DFT results

- Pm-3n W(100) on P-421m AgYTe2(001): r2SCAN+rVV10 (remark: this method failed a lab check: work of separation) work of separation 2.13 J/m²
- WTaNb2C2 (P3m1): PBEsol+DMFT largest lasting moment of a d shell in the paramagnet 0.061 μB, largest instantaneous moment of a d shell 1.685 μB, mass enhancement of the quasiparticles 1.045